formula, space group, theory, "absorption cross section per particle volume (C_abs/V) for a small sphere immersed in water, 400 to 700 nm [μm²/μm³]", "absorption cross section per particle volume (C_abs/V) for a small sphere immersed in water, 700 to 1350 nm [μm²/μm³]"
BaNiRhCu, R3m, DFT (r2SCAN), 14, 4.0
Y2Pt4AuGa3, P-4m2, DFT (r2SCAN), 23, 5.0
Zr6NiC4, Cmcm, DFT (r2SCAN), 15, 6.7
Y2ScRu, Pnma, DFT (r2SCAN), 14, 5.8